Simulation summary

monoclinic LaGaTe2 (space group P21/m), element: Ga by r2SCAN+rVV10, harmonic -> RMS displacement of Ga along one axis at 298 K (r2SCAN) 0.157 angstrom